Computed values

compound; space group; case; method; remark; lattice thermal conductivity along the most conductive direction at 300 K from the Boltzmann transport equation with PBEsol [W m⁻¹ K⁻¹]; directionally averaged isotopically pure lattice thermal conductivity κ_lat at 300 K from the Boltzmann transport equation with the PBEsol functional [W m⁻¹ K⁻¹]; phonon thermal conductivity in the a direction at 300 K from the BTE with PBEsol force constants [W m⁻¹ K⁻¹]; κL along b at 300 K (BTE, PBEsol) [W m⁻¹ K⁻¹]; κL along the c axis at 300 K from the phonon BTE with PBEsol [W m⁻¹ K⁻¹]
cubic V3Al2O; No. 213; temperature: 300; GGA-PBEsol; "without scattering by electrons; metallic, and in good metals electrons carry most of the heat; the lattice part leaves out scattering by electrons, so may be too high"; 4.25; 4.25; 4.25; 4.25; 4.25